Y7PS5 (C2/m) / r²SCAN / mean atoms-in-molecules (AIM) basin volume for Y: 17.3 Å^3 / mean atoms-in-molecules (AIM) basin volume for P: 32.9 Å^3 / mean atoms-in-molecules (AIM) basin volume for S: 26.8 Å^3
Zn7PtCa2 (P-4m2) / r²SCAN / mean atoms-in-molecules (AIM) basin volume for Ca: 14.2 Å^3 / mean atoms-in-molecules (AIM) basin volume for Pt: 25.7 Å^3 / mean atoms-in-molecules (AIM) basin volume for Zn: 18.4 Å^3
Cs6SBr4 (R-3c) / r2SCAN+rVV10 / mean atoms-in-molecules (AIM) basin volume for Cs: 40.1 Å^3 / mean atoms-in-molecules (AIM) basin volume for S: 36.8 Å^3 / mean atoms-in-molecules (AIM) basin volume for Br: 47.8 Å^3
Sc5YN6 (C2/m) / r²SCAN / mean atoms-in-molecules (AIM) basin volume for Y: 11.9 Å^3 / mean atoms-in-molecules (AIM) basin volume for Sc: 8.9 Å^3 / mean atoms-in-molecules (AIM) basin volume for N: 14.5 Å^3
Ga2Ir2Y (I4/mmm) / r²SCAN / mean atoms-in-molecules (AIM) basin volume for Y: 15.0 Å^3 / mean atoms-in-molecules (AIM) basin volume for Ir: 24.4 Å^3 / mean atoms-in-molecules (AIM) basin volume for Ga: 13.4 Å^3
NaCr3Se3 (P63/m) / r²SCAN / mean atoms-in-molecules (AIM) basin volume for Na: 10.6 Å^3 / mean atoms-in-molecules (AIM) basin volume for Cr: 13.1 Å^3 / mean atoms-in-molecules (AIM) basin volume for Se: 32.0 Å^3
Pu4LiF10 (P-1) / r2SCAN+U / mean atoms-in-molecules (AIM) basin volume for Li: 4.0 Å^3 / mean atoms-in-molecules (AIM) basin volume for Pu: 20.9 Å^3 / mean atoms-in-molecules (AIM) basin volume for F: 15.0 Å^3
WTl3O7 (Cmcm) / r²SCAN / mean atoms-in-molecules (AIM) basin volume for Tl: 17.5 Å^3 / mean atoms-in-molecules (AIM) basin volume for W: 8.6 Å^3 / mean atoms-in-molecules (AIM) basin volume for O: 13.1 Å^3